Simulation summary

## GaPtCu2 (Pmmn)
r2SCAN meta-GGA results
mean atomic volume: 13.1 Å3/atom

## Y3SbTe2 (P-3m1)
HSE06 hybrid DFT results
calculated VBM–CBM gap: 0.00 eV

## CrMg14CaO16 (Pmmm)
r2SCAN+U results
energy above hull (E_hull): 74 meV/atom
crystal density: 3.68 g cm⁻³

## Ca2CoNbO6 (P21/c), at 300 K
r2SCAN+U results
phonon thermal conductivity in the a direction inside one 100 nm grain: 5.3 W m-1 K-1
phonon thermal conductivity in the b direction inside one 100 nm grain: 5.0 W m-1 K-1
single-grain lattice thermal conductivity κ_l (c axis, 100 nm grain): 5.2 W m-1 K-1

## GaAuPt2 (P4/mmm)
r2SCAN meta-GGA results
shear modulus μ: 70.2 GPa
E-modulus: 189 GPa
Poisson's ratio: 0.35
crystal density: 17.6 g cm⁻³
bulk modulus: 207 GPa
universal elastic anisotropy (A_U): 0.20

## Ca3Au4P2 (C2/m)
r2SCAN meta-GGA results
second-order elastic constant C44: 31.6 GPa
second-order elastic constant C55: 45.0 GPa
second-order elastic constant C66: 29.6 GPa
second-order elastic constant C15: -19.1 GPa
second-order elastic constant C25: -28.2 GPa
second-order elastic constant C35: -19.9 GPa

## In2HgTe2 (P2_1/m), (001) surface plane, Hg-terminated, with InTe beneath
r2SCAN+rVV10 results
half the trace of the surface stress tensor (tensile positive): 0.5 N/m

## InCuNi2 (I4/mmm)
r2SCAN meta-GGA results
bulk modulus: 162 GPa

## TiMnRhSi (F-43m), at 300 K
r2SCAN meta-GGA results
lattice component of thermal conductivity (κ_l): 26 W m-1 K-1
lattice thermal conductivity without isotope scattering: 27 W m-1 K-1
lattice thermal conductivity of a polycrystal with 100 nm grains: 17 W m-1 K-1
thermal diffusivity of the lattice: 8.9 mm²/s
constant-volume heat capacity: 2.89 MJ/(m³ K)
anharmonic phonon linewidth as a percentage of phonon frequency (weighted by heat capacity): 0.30

## α-Pd3Nb
r2SCAN meta-GGA results
density of states at the Fermi energy: 0.46 per eV per atom

## PdSr8Ge2 (C2/m)
r2SCAN meta-GGA results
size of the Ge NMR quadrupolar coupling C_Q: 15.1 MHz
position of the highest-frequency peak in the germanium NQR spectrum: 2.39 MHz

## cadmium silicon diphosphide (I-42d)
r2SCAN meta-GGA results
average electronic permittivity ε_el: 9.60
average static dielectric constant: 12.2
average polar optical phonon energy ħω_po: 41 meV
average phonon energy: 33 meV

## hexagonal MoN (10-10) on a face-centered cubic Ag (100) substrate
r2SCAN+rVV10 results
work of separation: 1.98 J/m²
d_min (film–substrate): 2.17 angstrom

## V2AgO6 (P-1)
r2SCAN+U results
remark: without scattering by spins
BTE-calculated LTC along the a axis at 300 K using r2SCAN+U: 7.30 W m-1 K-1
r2SCAN+U phonon thermal conductivity in the b direction at 300 K from the Boltzmann transport equation: 5.65 W m-1 K-1
r²SCAN+U Boltzmann transport lattice thermal conductivity κ_lat along [001] at 300 K: 5.18 W m-1 K-1
largest eigenvalue of κ_lat (r2SCAN+U, phonon BTE, T = 300 K): 7.44 W m-1 K-1
κ_l,avg (300 K, isotopically pure, BTE, r²SCAN+U): 5.67 W m-1 K-1

## T-Al18Mn2Mg3
r2SCAN meta-GGA results
phonon contribution to the Helmholtz free energy (T = 50 K): 43 meV/atom
phonon contribution to the Helmholtz free energy (T = 100 K): 42 meV/atom
phonon contribution to the Helmholtz free energy (T = 200 K): 30 meV/atom
phonon contribution to the Helmholtz free energy (T = 298 K): 9 meV/atom
phonon contribution to the Helmholtz free energy (T = 600 K): -98 meV/atom
phonon contribution to the Helmholtz free energy (T = 1000 K): -298 meV/atom

## CrKBrCl2 (P4/mmm)
r2SCAN+U+rVV10 results
ε_2 at 0.5 eV excluding the intraband (Drude) term: 4.9
ε_2 at 0.75 eV excluding the intraband (Drude) term: 4.3
ε_2 at 1 eV excluding the intraband (Drude) term: 5.7
ε_2 at 1.25 eV excluding the intraband (Drude) term: 1.7
ε_2 at 1.5 eV excluding the intraband (Drude) term: 0.50
ε_2 at 2 eV excluding the intraband (Drude) term: 0.12